First-principles data

r2SCAN, of the electrons alone, at long wavelengths gives CdTi2O5 (space group Cmcm) a birefringence of 0.076 and a refractive index of 2.264.
r2SCANh, of the electrons alone, at long wavelengths predicts that HfWO5 (space group P-1) has a birefringence of 0.170 and a refractive index of 2.164.